When Vac_In in indium orthoniobate (InNbO4) (P2/c) (at the allowed chemical potentials that minimize its formation energy) is calculated with r2SCAN with HSE06 band edges (remark: further charges may be stable), the formation energy (EF = Eg/2) is 3.18 eV.
When Fr3Ag3Sb2 (R-3m) is calculated with DFT-r2SCAN, the a-axis length is 6.829 Å and the unit cell dimension c is 23.42 Å.
When Ta4Ni3B4 (P-6m2) is calculated with a learned potential, on a structure that the potential relaxed and DFT didn't, the mean atomic volume of the structure optimised with a machine-learned potential and not with DFT is 11.25 Å³/atom, the ΔEf with both energy and relaxation from an ML potential instead of DFT is -0.469 eV atom⁻¹ and the MLIP energy above competing phases (MLIP-relaxed structure, no DFT relaxation) is 202 meV/atom.
We ran r2SCAN+rVV10 on neutral Vac_I in Cs4ICl3 (Cmmm) (iodine chemical potential at its upper limit) and found that its defect formation energy without geometry optimisation is 3.66 eV and its ΔM_tot is 1 μ_B.